Computed values

r²SCAN shifted to the HSE06 gap gives Ag2SeCl (space group P2_1/c, no. 14) a computed onset above band gap of 0.23 eV, an onset of direct absorption at 10 per μm of 2.26 eV, a direct absorption at 589 nm of 7.2 per μm and an efficiency of an ideal solar cell 0.5 μm thick by direct absorption of 24.5 %. r²SCAN+rVV10 shifted to the HSE06 gap gives CuSe3I (space group R-3m, no. 166) a computed onset above band gap of 0.35 eV, an onset of direct absorption at 10 per μm of 2.66 eV, a direct absorption at 589 nm of 0.00 per μm and an efficiency of an ideal solar cell 0.5 μm thick by direct absorption of 13.7 %. r²SCAN+U shifted to the HSE06 gap predicts that Ca2Co3O8 (space group P-1) has a computed onset above band gap of 0.13 eV, an onset of direct absorption at 10 per μm of 2.91 eV, a direct absorption at 589 nm of 0.00 per μm and an efficiency of an ideal solar cell 0.5 μm thick by direct absorption of 7.5 %. r²SCAN shifted to the HSE06 gap predicts that yttrium magnesium uranium nitride (Y2Mg3UN6) (space group C2/m, no. 12) has a computed onset above band gap of 0.18 eV, an onset of direct absorption at 10 per μm of 3.57 eV, a direct absorption at 589 nm of 0.00 per μm and an efficiency of an ideal solar cell 0.5 μm thick by direct absorption of 7.7 %. r²SCAN shifted to the HSE06 gap with spin–orbit coupling predicts that Pb2SeI2 (space group R-3m) has a computed onset above band gap of 0.11 eV, an onset of direct absorption at 10 per μm of 2.08 eV, a direct absorption at 589 nm of 12 per μm and an efficiency of an ideal solar cell 0.5 μm thick by direct absorption of 29.1 %. r²SCAN shifted to the HSE06 gap predicts that lanthanum silver oxide (La3AgO6) (space group P2/m, no. 10) has a computed onset above band gap of 0.33 eV, an onset of direct absorption at 10 per μm of 3.23 eV, a direct absorption at 589 nm of 0.00 per μm and an efficiency of an ideal solar cell 0.5 μm thick by direct absorption of 6.4 %. r²SCAN+rVV10 shifted to the HSE06 gap gives In2TeSe2 (space group I4_1md, no. 109) a computed onset above band gap of 0.04 eV, an onset of direct absorption at 10 per μm of 3.04 eV, a direct absorption at 589 nm of 0.00 per μm and an efficiency of an ideal solar cell 0.5 μm thick by direct absorption of 16.7 %. r²SCAN+rVV10 shifted to the HSE06 gap predicts that calcium indium arsenide (Ca3InAs3) (space group Pnma, no. 62) has a computed onset above band gap of 0.16 eV, an onset of direct absorption at 10 per μm of 2.36 eV, a direct absorption at 589 nm of 4.2 per μm and an efficiency of an ideal solar cell 0.5 μm thick by direct absorption of 27.2 %. r²SCAN shifted to the HSE06 gap predicts that NaRuO(AsO4) (space group C2/c, no. 15) has a computed onset above band gap of 0.28 eV, an onset of direct absorption at 10 per μm of 2.68 eV, a direct absorption at 589 nm of 0.00 per μm and an efficiency of an ideal solar cell 0.5 μm thick by direct absorption of 12.1 %. r²SCAN+rVV10 shifted to the HSE06 gap predicts that thallium silver neptunium sulfide (Tl2AgNp3S8) (space group Cm, no. 8) has a computed onset above band gap of 0.05 eV, an onset of direct absorption at 10 per μm of 0.65 eV, a direct absorption at 589 nm of 16 per μm and an efficiency of an ideal solar cell 0.5 μm thick by direct absorption of 18.5 %. r²SCAN+rVV10 shifted to the HSE06 gap predicts that Ba5Sb3O (space group I4/mcm, no. 140) has a computed onset above band gap of 0.19 eV, an onset of direct absorption at 10 per μm of 0.81 eV, a direct absorption at 589 nm of 16 per μm and an efficiency of an ideal solar cell 0.5 μm thick by direct absorption of 12.5 %. r²SCAN shifted to the HSE06 gap gives SrEu(OH)2Br2 (space group Cm, no. 8) a computed onset above band gap of 0.65 eV, an onset of direct absorption at 10 per μm of 3.63 eV, a direct absorption at 589 nm of 0.00 per μm and an efficiency of an ideal solar cell 0.5 μm thick by direct absorption of 3.8 %. r²SCAN shifted to the HSE06 gap with spin–orbit coupling gives YbP2N4 (space group Cc, no. 9) a computed onset above band gap of 0.07 eV, an onset of direct absorption at 10 per μm of 2.76 eV, a direct absorption at 589 nm of 0.00 per μm and an efficiency of an ideal solar cell 0.5 μm thick by direct absorption of 11.1 %. r²SCAN shifted to the HSE06 gap gives BaAg(SeO3)2 (space group C2/c, no. 15) a computed onset above band gap of 0.05 eV, an onset of direct absorption at 10 per μm of 2.28 eV, a direct absorption at 589 nm of 0.00 per μm and an efficiency of an ideal solar cell 0.5 μm thick by direct absorption of 7.8 %. r²SCAN shifted to the HSE06 gap with spin–orbit coupling gives the K-Al-Bi compound K3Al2Bi3 (space group Cmcm, no. 63) a computed onset above band gap of 0.22 eV, an onset of direct absorption at 10 per μm of 1.44 eV, a direct absorption at 589 nm of 31 per μm and an efficiency of an ideal solar cell 0.5 μm thick by direct absorption of 16.5 %. r²SCAN shifted to the HSE06 gap gives magnesium indium titanium sulfide (MgInTiS4) (space group Imma, no. 74) a computed onset above band gap of 0.18 eV, an onset of direct absorption at 10 per μm of 1.85 eV, a direct absorption at 589 nm of 19 per μm and an efficiency of an ideal solar cell 0.5 μm thick by direct absorption of 23.0 %.